Simulation summary

Ru2TiAl (space group P4/mmm) was studied in DFT-r2SCAN, where its real permittivity ε′ at 633 nm equals 17 and its Im(ε) at 633 nm equals 18.
Ti4IrPd (space group P4/mmm) was studied in DFT-r2SCAN, where its real permittivity ε′ at 633 nm equals 3.1 and its Im(ε) at 633 nm equals 30.
Within DFT-r2SCAN, Ga2Sn (space group Fd-3m) is found to have a real permittivity ε′ at 633 nm of -58 and an Im(ε) at 633 nm of 18.
Within DFT-r2SCAN, Rh5AgZn6 (space group Immm) is found to have a real permittivity ε′ at 633 nm of -1.9 and an Im(ε) at 633 nm of 19.